Computed values

Within r2SCAN+rVV10, amorphous Hf0.74Si0.26OxNy (N/(N+O) = 0.43) (remark: a learned potential made the glass) is found to have a harmonic phonon specific heat at 100 K of 0.117 J/(g K), a harmonic phonon specific heat at 150 K of 0.173 J/(g K), a harmonic phonon specific heat at 200 K of 0.219 J/(g K), a harmonic phonon specific heat at 250 K of 0.256 J/(g K), a harmonic phonon specific heat at 300 K of 0.284 J/(g K) and a harmonic phonon specific heat at 400 K of 0.323 J/(g K).